DFT results

PBEsol gives monoclinic GaAlB2P4 (space group Cm, #8) a volume of the conventional unit cell of 247.4 Å³ and a number of formula units Z of 2.
PET-OMat-S (machine-learned potential) predicts that hexagonal CaRu3SnGe (calcium ruthenium tin germanide) (space group P-6m2, #187) has a cell volume (Z = 1) of 112.3 Å³.